{"compound": "hexagonal KMgCO3F", "space_group": "No. 187", "method": "DFT (PBE)", "volume of the unit cell (Z = 1) [Å³]": 90.58, "volume per atom [Å³]": 12.94}
{"compound": "Sc4ZnCuGa2", "space_group": "P4/mmm", "method": "DFT (r2SCAN)", "volume of the unit cell [Å³]": 146.2, "number of formula units Z": 1}